r2SCAN+U gives Ba2CrO3 (barium chromium oxide) in Immm, No. 71 a ΔHf of -2.6 eV per atom. r2SCAN meta-GGA predicts that Sc2Mo3Ge4 (scandium molybdenum germanide) in Pnma, No. 62 has a ΔHf of -0.6 eV per atom.